- rock-salt YbS in Fm-3m: HSE06 hybrid DFT conventional cell volume 185.9 Å³, number of atoms in the cell 8
- NaCaPt2Cd in #44: r2SCAN meta-GGA volume of the unit cell 215.5 Å³, number of atoms in the cell 10, volume per atom 21.55 Å³
- perovskite CaSnO3: SCAN cell volume V 246.2 Å³, number of atoms in the cell 20
- Li2CaAg2As2 in #166: r2SCAN meta-GGA volume of the conventional unit cell (hexagonal axes, 21 atoms) 394.9 Å³, volume per atom 18.80 Å³
- PbY4Ti3O14 in #166: r2SCAN meta-GGA cell volume V (hexagonal axes) 806.5 Å³, number of formula units Z 3
- La2RuC in #71: MACE-MPA-0 (machine-learned potential) volume of the conventional unit cell (8 atoms) 211.0 Å³
- Au4In7Sn in #215: r2SCAN meta-GGA volume of the unit cell (12 atoms) 285.2 Å³
- Zr3Ru4Ge4 in #71: GGA-PBEsol unit cell volume (Z = 2) 357.4 Å³
- Ra24Ba4In24OSe19 in Cm: r2SCAN+rVV10 unit cell volume (144 atoms) 5161 Å³
- Ti3WCu2 in #123: r2SCAN meta-GGA unit cell volume (Z = 1) 89.88 Å³, volume per atom 14.98 Å³
- zinc-blende InN: GGA-PBE unit cell volume 130.5 Å³, number of formula units Z 4
- Fe2Pt in #139: r2SCAN meta-GGA volume of the conventional unit cell 79.38 Å³, number of formula units Z 2
- TiVC in I41md: GGA-PBEsol volume of the unit cell 280.5 Å³, number of formula units Z 8
- VNiAs in #189: MACE-MPA-0 (machine-learned potential) unit-cell volume (Z = 3) 117.7 Å³
- Rb3LaV2O8 in P21/m: r2SCAN meta-GGA unit cell volume 481.6 Å³, number of atoms in the cell 28
- PbSi4C5 in R3m: GGA-PBE unit cell volume (hexagonal axes) 358.7 Å³, number of formula units Z 3
- Zr3IrPt2Ga3 in P-62m: r2SCAN meta-GGA cell volume V 157.2 Å³, number of formula units Z 1
- Ru3Ge in #4: r2SCAN meta-GGA volume of the unit cell (Z = 20) 1114 Å³, volume per atom 13.92 Å³
- ScHf2Zr3N6 in #12: GGA-PBEsol conventional cell volume (Z = 2) 276.9 Å³
- W2TeO9 in #123: r2SCAN meta-GGA unit cell volume (12 atoms) 163.2 Å³, volume per atom 13.60 Å³
- Nb4C3Hf in #194: PET-OMAD-S (machine-learned potential) volume of the unit cell (Z = 2) 215.6 Å³
- Ti2Ag3 in #129: SevenNet-0 (machine-learned potential) unit cell volume 176.3 Å³, number of atoms in the cell 10
- Cu4Sc4O9 in P21/m: r2SCAN+U volume of the conventional unit cell 416.2 Å³, number of atoms in the cell 34
- Zr2Ti2Fe2As3 in P1: SevenNet-l3i5 (machine-learned potential) unit-cell volume 284.7 Å³, number of atoms in the cell 18
- AgGaSTe in #9: PET-MAD-S 1.6 (machine-learned potential) volume of the conventional unit cell 412.2 Å³, number of formula units Z 4, volume per atom 25.76 Å³
- rock-salt BaO in #225: PET-OMat-S (machine-learned potential) unit cell volume 176.6 Å³, number of formula units Z 4
- monoclinic BaBiO3 in C2/m: r2SCANh cell volume 328.4 Å³, number of atoms in the cell 20
- LiSbO2 in #166: MACE-MPA-0 (machine-learned potential) cell volume V (hexagonal axes) 156.2 Å³, number of atoms in the cell 12
- In5Al2NAs6 in #44: PET-OMAD-S+D3(BJ) (machine-learned potential) unit cell volume 666.0 Å³, number of atoms in the cell 28, volume per atom 23.79 Å³
- LaFe2Pb in #194: r2SCAN meta-GGA (remark: doubtful) unit cell volume 183.3 Å³, number of formula units Z 2, volume per atom 22.91 Å³
- BaEu5Ca2Mg4 in #139: r2SCAN meta-GGA conventional cell volume 910.8 Å³, number of atoms in the cell 24
- Au2InSn7 in #1: r2SCAN meta-GGA unit-cell volume 253.2 Å³, number of formula units Z 1, volume per atom 25.32 Å³